{"compound": "Ni13Al4Sb2Si2O28", "space_group": "C2/m", "method": "r2SCAN+U", "modulus of the antimony nuclear quadrupole coupling e²Qq/h [MHz]": 83.9, "maximum antimony nuclear quadrupole resonance (NQR) frequency [MHz]": 22.7, "main component Vzz of the EFG tensor at Si [×10²¹ V/m²]": 0.93, "electric field gradient asymmetry η at the silicon nucleus": 0.15}
{"compound": "SrCaS2", "space_group": "R-3m", "system": "holes", "method": "HSE06 with spin–orbit coupling", "300 K Seebeck coefficient when doped to 1e+18 carriers per cubic centimeter [uV/K]": 522, "300 K Seebeck coefficient when doped to 1e+19 carriers per cubic centimeter [uV/K]": 327, "300 K Seebeck coefficient when doped to 1e+20 carriers per cubic centimeter [uV/K]": 154, "300 K Seebeck coefficient when doped to 1e+21 carriers per cubic centimeter [uV/K]": 60}
{"compound": "BaRh2Sn", "space_group": "R-3m", "method": "r²SCAN", "volume [Å³ per atom]": 25.3}
{"compound": "WMoNi4", "space_group": "Pmmm", "method": "r²SCAN", "formation enthalpy [eV atom⁻¹]": -0.04}
{"compound": "Rb2NaTl3Cl6", "space_group": "C2/m", "method": "r2SCAN+rVV10", "mh* at 7° from [101] [mₑ]": 1.8, "mh* at 6° from [10−1] [mₑ]": 6.4, "b-axis hole mass mh,b [mₑ]": 6.5}
{"compound": "half-Heusler HfIrSb", "space_group": "F-43m", "system": "free carriers (electrons)", "method": "r2SCAN with spin–orbit coupling", "600 K Seebeck coefficient when doped to 1e+18 carriers per cubic centimeter [uV/K]": -413, "600 K Seebeck coefficient when doped to 1e+19 carriers per cubic centimeter [uV/K]": -226, "600 K Seebeck coefficient when doped to 1e+20 carriers per cubic centimeter [uV/K]": -103, "600 K Seebeck coefficient when doped to 1e+21 carriers per cubic centimeter [uV/K]": -127}
{"compound": "CePu2H8", "space_group": "Immm", "method": "r²SCAN", "mean Bader atomic volume of cerium [Å3]": 19.3, "mean Bader atomic volume of plutonium [Å3]": 19.7, "mean Bader atomic volume of hydrogen [Å3]": 7.3}
{"compound": "Ac2RhSi3", "space_group": "Fmmm", "method": "r²SCAN", "6d-projected local density of states at the Fermi level per eV per actinium atom": 0.36, "5f-projected local density of states at the Fermi level per eV per actinium atom": 0.048, "4d-projected local density of states at the Fermi level per eV per rhodium atom": 0.22, "3p-projected local density of states at the Fermi level per eV per silicon atom": 0.17}
{"compound": "KMnP", "space_group": "P4/nmm", "system": "temperature: 600 K", "method": "r²SCAN", "phonon frequency below which 50% of the heat is carried [1/cm]": 63, "phonon frequency below which 90% of the heat is carried [1/cm]": 125}
{"compound": "Cu2SiSe3", "space_group": "Cmc21", "method": "HSE06 with spin–orbit coupling", "intrinsic thermopower at 900 K with a scattering rate proportional to the density of states [uV/K]": -790}
{"compound": "B2ClBr5", "space_group": "Pm", "system": "at 1 GPa", "method": "HSE06+BSE", "binding energy Eb of the lowest-energy direct exciton [eV]": 2.443, "optical gap (lowest bright exciton) [eV]": 3.981, "refractive index at 589 nm including excitonic effects": 1.953}
{"compound": "SrPd2Au4", "space_group": "I4/mmm", "system": "(100) surface, 3.5 Å film", "method": "HSE06", "N(E) within ~0.2 eV of EF [states/eV per atom]": 0.209}
{"compound": "C10H14FeN4O12", "space_group": "P-1", "system": "at 4 GPa", "method": "PBEsol+DMFT", "max. long-lived d moment (PM state) [μ_B]": 3.848, "maximum instantaneous local moment of a d shell [μ_B]": 3.873}
{"compound": "HgMgTe2", "space_group": "R3m", "method": "PBEsol", "wavenumber of the lowest-lying optical phonon at the Brillouin zone centre (negative if imaginary) [1/cm]": 25.97}
{"compound": "Ta3InB2", "space_group": "P6_3/mmc", "method": "r²SCAN", "tantalum 5d occupation number per atom": 3.9, "centroid of the occupied Ta 5d PDOS (EF = 0) [eV]": -2.98, "indium 5s occupation number per atom": 1.1, "centroid of the occupied In 5s PDOS (EF = 0) [eV]": -5.72, "indium 5p occupation number per atom": 2.2, "centroid of the occupied In 5p PDOS (EF = 0) [eV]": -3.09}
{"compound": "CaLi2Zn2", "space_group": "I4/mmm", "system": "using the CaCu2Zn2 cell parameters", "method": "PET-OMat-S (machine-learned potential)", "wavenumber of the lowest-lying optical phonon at the Brillouin zone centre (negative if imaginary) [1/cm]": 56.67}